Simulation summary

NbRhNi2 (P4/mmm) | DFT (PBEsol) | computed bandgap energy: 0.00 eV
C16H12N8Se2 (P-1) | r²SCAN+D3(BJ)-ATM (remark: doubtful) | electron effective mass m*: 6.01 m_e
NaRbCsCl3 (P2_1/m) | r²SCAN+SOC | spin splitting of the valence band: 0.00 meV | k-linear spin-splitting coefficient of the valence band: 0.00 eV Å | conduction-band spin splitting Δc: 0.00 meV | conduction-band spin-splitting constant α: 0.00 eV Å
Zn3Dy5 (110) (P4/mmm) | DFT (r2SCAN) | work function Φ: 3.25 eV
Ru2In2O7 (Fd-3m) | DFT (r2SCAN) | VB1–VB2 splitting in the spin channel of the VBM: 0.28 eV
Rh2SrB2 (I4/mmm) | DFT (r2SCAN) | electronic density of states at the Fermi level N(EF): 0.13 per eV per atom
V2SrO5 (Cccm) | r²SCAN+U | G: 39 GPa | Young's modulus: 102 GPa
TiZrPb2O6 (I4mm), Ti vacancy defect (Vac_Ti) | hybrid DFT (HSE06) (remark: further charges may be stable) | (4+/0) transition level above the valence band: 0.56 eV | (4+/0) transition level below the conduction band: 2.88 eV | (0/4-) transition level above the valence band: 0.67 eV | (0/4-) transition level below the conduction band: 2.77 eV
AgPtSr4 (C2/c) | DFT (r2SCAN) | EFG tensor eigenvalue Vzz for Ag: -1.99 ×10²¹ V/m² | EFG asymmetry parameter η at the Ag site: 0.81
CrVO4H2 (010) (Pmn2_1) | r²SCAN+rVV10 | surface energy γ: 1.72 J m-2
Ge2TeSe (Pm) | r²SCAN+SOC (remark: The undoped crystal's own electrons and holes change the coefficient by 10 μV/K or more up to 10¹⁸ per cm³ at 300 K, up to 10¹⁹ at 600 K and up to 10²⁰ at 900 K, and the second set's often at heavier doping and lower temperature too. Those values hang on the gap, and on giving electrons and holes the same relaxation time. r2SCAN usually makes a gap too narrow. HSE06 gives these bands a gap of 0.11 eV) | undoped conductivity σ divided by scattering time τ at 300 K: 0.40 ×10¹⁸ per Ω m s | undoped conductivity σ divided by scattering time τ at 600 K: 1.9 ×10¹⁸ per Ω m s | undoped conductivity σ divided by scattering time τ at 900 K: 5.0 ×10¹⁸ per Ω m s
Rh2LaSi2N (I4/mmm), +3% biaxial strain in the (100) plane | OFR2 | density of states N(E) averaged over approximately EF ± 0.2 eV: 0.417 states/eV per atom | strain energy Es: 23.26 meV per atom | average in-plane stress (tensile positive): 7.706 GPa
Ga5InSr4Si2 (Imm2), on the lattice of Ba4InGa5Si2 | optB86b-vdW | density of states N(E) averaged over approximately EF ± 0.4 eV: 0.406 states/eV per atom
Mg4P6N12S (I-43m), electrons | r²SCAN+SOC | maximum S²σ/τ at 300 K: 2.8 ×10¹⁰ W/(m K² s) | maximum S²σ/τ at 600 K: 7.5 ×10¹⁰ W/(m K² s) | maximum S²σ/τ at 900 K: 18 ×10¹⁰ W/(m K² s)
Ti4Zn3 (P6/mmm) | DFT (r2SCAN) | unscreened plasma frequency: 4.27 eV | root mean square (RMS) electron velocity on the Fermi surface: 3.56 ×10⁵ m/s | ρ0λ product: 10.4 ×10⁻¹⁶ Ω m² | lowest Drude plasma frequency: 3.86 eV | maximum Drude plasma frequency: 4.98 eV | product of bulk resistivity and mean free path (ρ0λ) along the optimal axis: 7.26 ×10⁻¹⁶ Ω m²
Rb4PdP2Se8 (P-1) | r²SCAN+rVV10 | distance to the convex hull: 0.0 meV per atom | E_coh per atom: 3.28 eV/atom | volumetric mass density: 4.10 g/cm³
SnCaN2 (I-42d) | DFT (r2SCAN) | electron DOS effective mass: 0.28 m_e | Nc at 300 K: 3.6e+18 cm^-3 | E_CB2 − E_CB1: 2.83 eV | hole mass: 1.2 m_e | density of states effective mass of holes: 2.0 m_e | effective valence band density of states (300 K): 7.3e+19 cm^-3
Cu2AsO4Cl (100) (P2_1/m), top layer half a plane of Cu, then Cl, from the bulk band edges | DFT (r2SCAN) | CBM depth below vacuum: 5.76 eV
SrBaSiO4 (P2_1/c) | DFT (r2SCAN) | computed bandgap energy: 5.66 eV
P63/mmc Ti2AlN(0001) on C2/m MgV2O6(10-1) | r²SCAN+rVV10 with HSE06 band edges (remark: this method failed a lab check: a barrier's change between two metals on one substrate) | n-type SBH: 0.48 eV | p-type SBH: 3.50 eV
HfMgBi2O6 (R3) | DFT (r2SCAN) | no: 2.291 | refractive index for light polarized along the c axis: 2.235
Cu2VGe (P4/mmm) | DFT (r2SCAN) | smallest copper–copper separation d_min: 2.56 Å | closest V–Ge contact distance: 2.56 Å
Pd2Ag3Au6 (C2/m) | DFT (r2SCAN) | EFG tensor eigenvalue Vzz for Pd: -1.59 ×10²¹ V/m² | EFG asymmetry parameter η at the Pd site: 0.79 | size of the Pd NMR quadrupolar coupling CQ: 25.4 MHz | highest ν_NQR(Pd): 6.95 MHz
Ca2LaAlN (P4/mmm) | MS0 | E_form: -0.66 eV/atom
Zr3C2 (P4/mbm) | r²SCAN+SOC | volume: 13.6 Å^3/atom
Ti4VGe3 (I4/mcm) | DFT (r2SCAN) (remark: metallic, and in good metals electrons carry most of the heat) | B/G ratio: 1.67 | longitudinal wave velocity: 6.49 km/s | vt: 3.74 km/s | mean sound speed: 4.16 km/s | θD: 497 K | minimum lattice thermal conductivity: 1.3 W/(m·K)
Al2MnGe (Cmcm) | DFT (r2SCAN) | B0: 100 GPa
TlCaBr3 (P2_1/m), two-dimensional crystal, 2 layers | rVV10 | cleavage energy: 0.31 J m-2
Pd3Ta4Te16 (C2/m) | r²SCAN+rVV10 | B0: 37 GPa
SnPb3SeTe3 (R3m), As incorporated on the Te sublattice (As_Te) (site 1 of 3), 1 in 12 | hybrid DFT (HSE06) (remark: doubtful: the cells may differ in a second way, such as a distortion that only some of them made, so their differences needn't come from the stated change) | computed width of the largest electronic gap close to EF: 0.656 eV
C6H9NO5S (P2_1) | r²SCAN+rVV10 | mh* along b: 7.8 m_e | a-axis hole effective mass: 12 m_e
La2SiO5 (C2/c) | DFT (r2SCAN) | B0: 73 GPa